[r2SCAN meta-GGA] Ru5NbSc2B2 (P4/mbm, no. 127): unit-cell volume (20 atoms) = 271.4 Å³, volume per atom = 13.57 Å³
[r2SCAN+rVV10] InBi2O3I3 (Pmmn, no. 59): unit-cell volume (18 atoms) = 440.5 Å³